Calculated properties

PET-OMat-S+D3(BJ) (machine-learned potential) run on rhombohedral MoWS4 (R3m) finished: unit cell volume (hexagonal axes) = 315.8 Å³, number of formula units Z = 3
PET-OMAD-S (machine-learned potential) run on cubic AlAg (P2_13) finished: conventional cell volume (Z = 4) = 130.4 Å³
DFT-PBEsol run on orthorhombic Fe2CaC2 (Fddd) finished: volume of the conventional unit cell (Z = 8) = 435.7 Å³
PET-OMat-S (machine-learned potential) run on rhombohedral CdPbTe2 (R-3m) finished: cell volume (hexagonal axes, Z = 3) = 384.3 Å³, volume per atom = 32.03 Å³
DFT-HSE06 run on cubic InIrZrMg (F-43m) finished: cell volume = 284.7 Å³, number of atoms in the cell = 16
DFT-PBE run on monoclinic ordered In0.75Ga0.25N (Pm) finished: cell volume = 119.6 Å³, number of atoms in the cell = 8, volume per atom = 14.94 Å³
DFT-PBEsol run on trigonal Au2ScYSi2 (P3m1) finished: unit cell volume (Z = 1) = 111.3 Å³, volume per atom = 18.54 Å³
DFT-r2SCAN run on monoclinic Bi2Pd7SrP2 (C2/m) finished: unit cell volume (Z = 2) = 472.3 Å³, volume per atom = 19.68 Å³
r²SCAN+rVV10 run on MnIr2Al3 (P4/mmm) finished: cell volume = 80.56 Å³, number of formula units Z = 1
r²SCAN+SOC run on tetragonal B7PSb6 (I-4m2) finished: unit cell volume (28 atoms) = 478.1 Å³
EAM (force field) run on rhombohedral Al3Ag2 (R-3m) (remark: doubtful: it relaxed to a cell whose proportions differ from the given one's by over 8%) finished: conventional cell volume (hexagonal axes, Z = 3) = 249.7 Å³
DFT-r2SCAN run on Ba3Sc2F12 (P4/mbm) finished: unit cell volume (34 atoms) = 502.2 Å³, volume per atom = 14.77 Å³
DFT-r2SCAN run on tetragonal Pd4SrTe2 (P4_2/mnm) finished: conventional cell volume (14 atoms) = 287.0 Å³
PET-OMat-S (machine-learned potential) run on monoclinic CdTl2Te2 (P2_1/m) finished: unit-cell volume (Z = 2) = 380.4 Å³, volume per atom = 38.04 Å³
SCAN+rVV10 run on Na2BaSrAs2 (P-4m2) finished: cell volume = 194.5 Å³, number of formula units Z = 1
r²SCAN+rVV10 run on tetragonal Nb3B2 (P4/mbm) finished: cell volume (10 atoms) = 126.3 Å³
r²SCANh run on orthorhombic Al4Si3O12 (Cmcm) finished: volume of the unit cell (76 atoms) = 693.1 Å³
DFT-r2SCAN run on Ba3Fe2O6 (I4/mmm) finished: conventional cell volume (Z = 2) = 341.9 Å³, volume per atom = 15.54 Å³
r²SCAN+U run on tetragonal Cu3Ba2O4Br2 (I4/mmm) finished: volume of the conventional unit cell (22 atoms) = 454.3 Å³
r²SCAN+rVV10 run on monoclinic ReCuAgCl6 (P2_1) finished: cell volume V (18 atoms) = 404.6 Å³
DFT-r2SCAN run on AlB2-type MgB2 finished: conventional cell volume = 28.53 Å³, number of atoms in the cell = 3
DFT-r2SCAN run on Cs2SnSb2 (Ibam) finished: unit cell volume = 962.0 Å³, number of formula units Z = 4
DFT-PBEsol run on orthorhombic MgNa2Cl2Br2 (Cmmm) finished: cell volume (14 atoms) = 358.4 Å³, volume per atom = 25.60 Å³
N12 run on CdZn2BiSb (P-3m1) finished: cell volume = 246.8 Å³, number of atoms in the cell = 10
DFT-r2SCAN run on NaScCoH5 (P4/nmm) finished: cell volume (16 atoms) = 149.4 Å³, volume per atom = 9.340 Å³
r²SCAN+rVV10 run on Tl2Cd2ZnS4 (Ibam) finished: cell volume V (Z = 4) = 887.0 Å³
SevenNet-l3i5 (machine-learned potential) run on orthorhombic Nb3TaSr4O14 (Amm2) finished: unit cell volume = 640.2 Å³, number of formula units Z = 2, volume per atom = 14.55 Å³
PBE+rVV10L run on rhombohedral BiSnSbTe4 (R3m) finished: unit cell volume (hexagonal axes, Z = 3) = 700.2 Å³
PET-OMAD-S (machine-learned potential) run on monoclinic NbK2Br2I4 (C2/m) finished: cell volume (Z = 2) = 636.5 Å³, volume per atom = 35.36 Å³
DFT-r2SCAN run on tetragonal Sn6Co4Tm (I-42m) finished: volume of the conventional unit cell (22 atoms) = 410.3 Å³
GFN1-xTB (tight binding) run on InAl2P3 (I-4m2) finished: cell volume = 277.0 Å³, number of formula units Z = 2
vdW-DF3-opt2 run on InTe (Cm) finished: unit cell volume = 286.2 Å³, number of formula units Z = 4